Simulation summary

When Cs2KBaPb2Po(CO3)2F3 (P3m1, #156) is calculated with DFT (r2SCAN), the formation enthalpy is -2.09 eV atom⁻¹. We ran r2SCAN+rVV10 on Pb2ZnO2Br2 (C2/m, #12) and found that its formation enthalpy is -1.32 eV atom⁻¹. We ran r2SCAN+U on cubic double perovskite Sr2CrReO6 and found that its formation enthalpy is -2.65 eV atom⁻¹. When the chromium sulfide Cr5S8 (C2/m, #12) is calculated with DFT (r2SCAN), the formation enthalpy is -0.97 eV atom⁻¹. When TiO2 (phase not stated) is measured, the formation enthalpy is -3.264 eV/atom (298 K). When TiO2(B) (C2/m) is calculated with r2SCANh, the formation enthalpy is -3.37 eV atom⁻¹. We ran DFT (r2SCAN) on Ba2Y3Si2O9(BO3) (P21/m, #11) and found that its formation enthalpy is -3.38 eV atom⁻¹. We ran DFT (r2SCAN) on intermetallic Sc8RhAu2 (C2/m, #12) and found that its formation enthalpy is -0.58 eV atom⁻¹. We ran DFT (PBEsol) on ordered Hf2CTe0.5Se0.5 (R3m, #160) (SL with (m, n) = (1, 1)) and found that its formation enthalpy is -1.07 eV atom⁻¹.